DFT results

Crystal & Symmetry & System & Functional & r2SCAN+rVV10 work of adhesion Wad with Ag(001) [J/m^2] & Wad/W_coh with Ag(001) (r²SCAN+rVV10) & r2SCAN+rVV10 interfacial energy with Ag(001) [J/m^2] \\
\hline
α-cristobalite SiO2 & P41212 & partner: Ag(001) & r2SCAN+rVV10 & 1.59 & 0.62 & 2.07 \\